Simulation summary

Crystal, Space group, Theory, Remark, Result
Mo6Fe11C5, C2/m, r2SCAN meta-GGA, -, magnetic moment 28.28 μB/formula unit
Bi₁₂TeO₂₀, I23, DFT (PBEsol), -, net magnetic moment 0.00 μB per formula unit
TiMoC₂, R3m, r2SCAN meta-GGA, -, net moment m per formula unit 0.00 μB
CsS₃Br₂, P1̄, r2SCAN+rVV10, -, net moment per formula unit 0.00 μB
NaPd₂PtSi₂, Imm2, r2SCAN meta-GGA, -, magnetic moment 0.00 μB per formula unit
Ti₄Co₅Cu, P4/mmm, r2SCAN meta-GGA, -, magnetic moment 0.00 μB/formula unit
Cr₂S₃O₉, P6₃/m, PBE+U, -, magnetic moment per formula unit 0.00 μB
AgB₃O₅, Pna2₁, r2SCAN meta-GGA, -, magnetic moment 0.00 μB/formula unit
Mn2SiGe, P21, HSE06 hybrid DFT, -, total spin moment 4.83 μB per formula unit
LiPtSb₂, P3̄m1, r2SCAN+rVV10, -, magnetic moment per formula unit 0.00 μB
NaSr3CoO6, R-3c, r2SCAN+U, -, net magnetic moment 0.00 μB/formula unit
Sc₂RuAlO₆, R3̄, DFT (PBEsol), another spin order may be lower, net moment per formula unit 1.0 μB
NaNi3O2F6, P21/c, PBE+U, another spin order may be lower, magnetic moment 7.00 μB per formula unit
BaI₂·2H₂O, C2/c, r2SCAN+rVV10, -, total moment μ_tot 0.00 μB per formula unit
RaMn(SO4)2, C2/m, r2SCAN+U, -, magnetic moment 0.00 μB per formula unit
SrCaO2, R-3m, r2SCAN+rVV10, -, total spin moment 0.00 μB/formula unit
GdRu₂Si₂, I4/mmm, PBEsol+U+SOC, -, total spin moment per formula unit 7.14 μB
NaMnSe₂, I4̄m2, vdW-DF-cx, another spin order may be lower, magnetic moment 4.0 μB/formula unit
Ti₆PdGe, Pm3̄, r2SCAN meta-GGA, -, magnetic moment 0.52 μB/formula unit
Sc4CoGe, P4/mcc, r2SCAN meta-GGA, -, total spin moment per formula unit 0.00 μB
Cd₂TeSe, R3m, r2SCAN meta-GGA, -, magnetic moment per formula unit 0.00 μB
Co₂₁Ga₂B₆, Fm3̄m, DFT (PBE), -, magnetic moment per formula unit 20.97 μB
CdMnCl4, Fdd2, r2SCAN+U+rVV10, -, magnetic moment 0.00 μB per formula unit
Ca₆AuIn₂, P4₂/mnm, r2SCAN meta-GGA, -, magnetic moment per formula unit 0.00 μB
CrOCl, Pmmn, rev-vdW-DF2, in its own antiferromagnetic order, magnetic moment 0.00 μB/formula unit
EuIr₂B, Fd3̄m, r2SCAN meta-GGA, -, total spin moment 6.29 μB/formula unit
Sr₃Ni₆Sb₄As₂, Immm, r2SCAN meta-GGA, -, net moment m per formula unit 0.00 μB
Na4CrO5, I4, r2SCAN+U, -, total moment μ_tot 0.00 μB per formula unit
Ti₃Co₅, Cmmm, DFT (PBEsol), -, total magnetic moment per formula unit 0.60 μB
FePb2, Fmmm, DFT-LDA, -, total magnetic moment 0.00 μB per formula unit
Cs2ThF6, C2/m, HSE06 hybrid DFT, -, total magnetic moment per formula unit 0.00 μB
TiCu, Pmma, DFT (PBEsol), -, magnetic moment 0.13 μB/formula unit